Calculated properties

r2SCAN+rVV10 with HSE06 band edges predicts that O replacing Se in rhombohedral AgBiP2Se6 [R-3] (18f position, fractional coordinates 0.0, 0.37, 0.63, synthesis conditions most favouring the defect) has a formation energy for E_F in the middle of the band gap of 0.66 eV.